Boltzmann equation in r2SCAN+U predicts that PbCuAsO4 (space group P-1, No. 2) has a share of the lattice thermal conductivity that is tunnelling between modes at 300 K by the Boltzmann equation in r2SCAN+U of 10.74 %, a ratio of the best direction's lattice thermal conductivity to the worst's at 300 K by the Boltzmann equation in r2SCAN+U of 2.18, a lattice thermal conductivity in its worst direction at 300 K by the Boltzmann equation in r2SCAN+U of 1.14 W/(m K), a mean width of the phonons, as a share of their frequency, at 300 K by the Boltzmann equation in r2SCAN+U of 2.89 % and a mean lattice thermal conductivity in r2SCAN+U at 300 K of 1.67 W/(m K).

r2SCAN+U shifted to the HSE06 gap gives Ra4CoRe2O12 (space group R-3m, No. 166) a refractive index at long wavelengths of 2.31, an electronic permittivity of 5.31, a refractive index at 589 nm of 2.44, a birefringence at long wavelengths of 0.037, a birefringence at 589 nm of 0.038 and a Abbe number of 11.